First-principles data

Formula	Symmetry	Functional	Remark	Intrinsic Seebeck coefficient at 600 K [μV/K]	Intrinsic Seebeck coefficient at 900 K [μV/K]
Cu2HfSe3	C2/m	r2SCAN + spin-orbit coupling	The undoped crystal's own electrons and holes change the coefficient by 10 μV/K or more up to 10¹⁸ per cm³ at 600 K and up to 10¹⁹ at 900 K, and the second set's often at heavier doping and lower temperature too. Those values, of which some even have their sign reversed, hang on the gap, and on giving electrons and holes the same relaxation time. r2SCAN usually makes a gap too narrow	-177	-157